Calculated properties

| crystal | symmetry | theory | result |
|---|---|---|---|
| hexagonal ordered BaAuAs$_{0.5}$P$_{0.5}$ | #187 | r²SCAN+rVV10 | second-order elastic constant C$_{11}$ 132 GPa; second-order elastic constant C$_{12}$ 45.8 GPa; second-order elastic constant C$_{13}$ 36.2 GPa; second-order elastic constant C$_{33}$ 87.0 GPa; second-order elastic constant C$_{44}$ 33.5 GPa |
| triclinic yttrium palladium fluoride (YPdF$_{5}$) | #2 | DFT (r2SCAN) | second-order elastic constant C$_{24}$ -4.0 GPa; second-order elastic constant C$_{25}$ -0.3 GPa; second-order elastic constant C$_{26}$ -4.7 GPa; second-order elastic constant C$_{34}$ 3.1 GPa; second-order elastic constant C$_{35}$ -11.8 GPa; second-order elastic constant C$_{36}$ -4.4 GPa |